Calculated properties

crystal & symmetry & functional & isochoric specific heat at 298 K [J/(g K)] \\
\hline
Cs3Tl2Cl9 & R-3c & r2SCAN+rVV10 & 0.299 \\
arsenic dioxide & Pnma & r2SCAN+rVV10 & 0.504 \\
Ti2GdO5 & Pbam & r2SCAN+U & 0.458 \\
CaYO4B & Pnma & r²SCAN & 0.597 \\
RbCuCl3 & C2/c & r2SCAN+rVV10 & 0.465 \\
lithium chlorosulfonate & C2/m & r2SCAN+rVV10 & 0.845 \\
SO3 & P21/c & r2SCAN+rVV10 & 0.769 \\
Mn3TeO6 & R-3 & r2SCAN+U & 0.503 \\
SrBa4Te5 & R-3m & r2SCAN+rVV10 & 0.193 \\
SnGaAgSe4 & I-4 & r2SCAN+rVV10 & 0.272 \\
Ga3O7As & R3m & r²SCAN & 0.500 \\